DFT results

* orthorhombic InSbSe3 (space group Pnma), XPS Sb 3d5/2 signal: hybrid DFT (HSE06) core-electron binding energy (CEBE) measured from the VB top 525.69 eV
* InAl2N3 (space group Cc): DFT (r2SCAN) mass-specific isochoric heat capacity at 298 K 0.469 J/g·K
* ZnAl2O4 spinel (space group Fd-3m), holes: PBEsol on HSE06 bands maximum phonon energy 103 meV
* Au4Zn8Ga (space group Pmm2): DFT (r2SCAN) density of states at the Fermi energy 0.26 per eV per atom
* tetragonal Al2HfSc (space group P4/mmm): DFT (r2SCAN) worst-axis ρ0λ 14.5 ×10⁻¹⁶ Ω m²
* (001)-oriented monoclinic Ag2Ba5 surface (space group C2/c), BaAg-terminated, with Ba beneath: DFT (r2SCAN) direction-averaged surface stress (tensile positive) 0.3 N/m
* tetragonal Sn2PtBaSi (space group I4mm): DFT (r2SCAN) density of states at the Fermi level with spin-orbit coupling 0.29 per eV per atom
* rhombohedral FeLuSr3O6 (space group R-3c): r²SCAN+U spacing between the uppermost valence band and the next one of like spin 0.00 eV